Computed values

According to r²SCAN, Y2Cr2Ge2C (C2/m) has a field gradient Vzz (Ge) of 10.6 ×10²¹ V/m², a field gradient's asymmetry (Ge) of 0.03, a quadrupole coupling size (Ge) of 50.2 MHz, a highest NQR line (Ge) of 8.36 MHz, a field gradient Vzz (C) of -3.15 ×10²¹ V/m² and a field gradient's asymmetry (C) of 0.36.
According to r²SCAN, Ra2CmF8 (C2/m) has a volume of 16.9 Å³/atom.
According to r²SCAN, Y₄RhIr₂ (R3̄m, #166) has an absorption of a small sphere in water (400 to 700 nm) of 21 μm²/μm³ and an absorption of a small sphere in water (700 to 1350 nm) of 5.5 μm²/μm³.
At the r²SCAN level, YAuGe (P6₃mc, #186) shows a rms displacement along one axis at 298 K (Y) of 0.092 Å, a rms displacement along one axis at 298 K (Au) of 0.109 Å and a rms displacement along one axis at 298 K (Ge) of 0.088 Å.
At the r2SCAN+D3(BJ) level, SeO₃ (P4̄2₁c, #114) (at 2 GPa) (remark: doubtful) shows a hole mass (harmonic mean over directions) of 6.555 m_e.
According to r²SCAN, Li3ScCd4 (P4/mmm) has a nearest neighbours (Li–Cd) of 2.85 Å and a nearest neighbours (Sc–Cd) of 3.07 Å.
According to HSE06 on a learned potential's paths, migration of the O vacancy in Hf₇ZrO₁₆ (I4̄m2, #119) (ion charge: -2, path: the easiest) has a migration barrier of 0.30 eV.
At the r2SCAN with HSE06 band edges level, Ge-site As in yavapaiite-type BaGe(PO₄)₂ shows a transition level above valence band (+1/-1) of 3.50 eV and a transition level below conduction band (+1/-1) of 3.04 eV.
According to r²SCAN, Zr₃NbAl₂C₂ (P3̄m1, #164) (P-3m1 order with 17% unlike pairs) has a density of 5.569 g/cm³, a mean distance to the nearest neighbour of 2.439 Å, a lattice constant a of 3.260 Å and a lattice constant c of 28.81 Å.
At the r2SCAN+U level, Ce₃Th₃O₁₁ (Pm, #6) shows a states at the Fermi level of 0.59 per eV per atom.
According to r2SCAN+U+rVV10, Cr(SO4)2 (C2/m) (remark: In frozen waves, with the same functional and other k-points, the mode nearest to the one at 76 cm⁻¹ lies at 92, so that frequency is doubtful; In frozen waves, with the same functional and other k-points, the mode nearest to the one at 1591 cm⁻¹ lies at 1324, so that frequency is doubtful) has a percent change of axes for 1 percent of volume (a) of 0.42, a percent change of axes for 1 percent of volume (b) of 0.53 and a percent change of axes for 1 percent of volume (c) of 0.04.
At the r²SCAN level, the (0001) surface plane of Mg₂InTaO₆ (R3, #146) (remark: may be polar) shows a surface energy of 1.38 J/m2.